Formula & Symmetry & Theory & Heat of formation [eV atom⁻¹] \\
\hline
Ni6CuB3 & P63mc, hexagonal & GGA-PBE & -0.21 \\